Computed values

crystal	space group	functional	HSE06 E_vac − E_VBM at the most stable surface [eV]	surface electron affinity χ calculated with HSE06 [eV]
RbTa₃O₉(100)	C2/m	HSE06, as a correction to r2SCAN	5.48	1.45